Simulation summary

DFT-r2SCAN predicts that Ca3Au2Si4 (space group C2/m) has a mean ε2 over 800–2500 nm (interband only, no Drude term) of 16. DFT-r2SCAN gives CoPd6Au (space group P4/mmm) a mean ε2 over 800–2500 nm (interband only, no Drude term) of 43. DFT-r2SCAN predicts that Ta4C2SbAs (space group P-6m2) has a mean ε2 over 800–2500 nm (interband only, no Drude term) of 34. r2SCAN+rVV10 predicts that TiSiTe (space group P4/nmm) has a mean ε2 over 800–2500 nm (interband only, no Drude term) of 13.